Calculated properties

compound & symmetry & theory & remark & result \\
\hline
rock-salt ScN & - & MACE-MPA-0+D3(BJ) (machine-learned potential) & - & unit cell volume (Z = 4) 89.66 Å³ \\
tetradymite-type Sb2Te2Se & - & optB86b-vdW & - & unit cell volume (hexagonal axes, Z = 3) 462.8 Å³; volume per atom 30.85 Å³ \\
MoZn6 & Fm-3m & TM & - & cell volume 434.2 Å³; number of atoms in the cell 28 \\
PdIn2 & Fddd & MACE-MPA-0 (machine-learned potential) & - & unit cell volume 1017 Å³; number of atoms in the cell 48; volume per atom 21.18 Å³ \\
BaSrO4 & I422 & DFT (PBE) & - & unit cell volume 186.0 Å³; number of formula units Z 2 \\
(CSF4)(C2F4)5 & P1 & rev-vdW-DF2 & - & cell volume (36 atoms) 488.5 Å³; volume per atom 13.57 Å³ \\
MgNiP & I4/mmm & r2SCAN meta-GGA & - & unit-cell volume (12 atoms) 167.4 Å³ \\
Sn2SeBr2 & P-3m1 & r2SCAN+rVV10 & - & cell volume V (5 atoms) 155.0 Å³ \\
KBe2(BO3)F2 & R32 & r2SCAN+rVV10 & - & unit cell volume (hexagonal axes, Z = 3) 302.7 Å³ \\
PdSbTe3 & C2/m & r2SCAN+rVV10 & - & unit cell volume 559.4 Å³; number of atoms in the cell 20 \\
RuAl & P2/m & DFT (PBEsol) & doubtful: it relaxed to a cell whose proportions differ from the given one's by over 8% & conventional cell volume (2 atoms) 26.36 Å³ \\
Ta3WC4 & P2/m & DFT (PBE) & - & unit cell volume 88.06 Å³; number of formula units Z 1 \\
ordered Al0.75In0.25P0.25As0.25Sb0.5 & Amm2 & r2SCAN+D3(BJ) & - & cell volume (16 atoms) 420.5 Å³ \\
LaOsH6 & R-3m & SCAN+rVV10 & - & cell volume V (hexagonal axes) 224.4 Å³; number of formula units Z 3; volume per atom 9.350 Å³ \\
Ag2HgSnSeS3 & Pc & HSE06 hybrid DFT & - & unit-cell volume 412.8 Å³; number of formula units Z 2 \\
ZnAl2O4 spinel & Fd-3m & DFT (PBEsol) & - & unit cell volume 533.9 Å³; number of atoms in the cell 56 \\